Simulation summary

Task: estimate the DFT-r2SCAN result for TaZr3C2N2 [R-3m, #166].
Answer: electric field gradient (EFG) Vzz at nitrogen nuclei -0.14 ×10²¹ V/m², (Vxx − Vyy)/Vzz at the N site 0.00, absolute value of the nuclear quadrupole coupling constant of nitrogen 0.071 MHz and highest-frequency N NQR line 0.053 MHz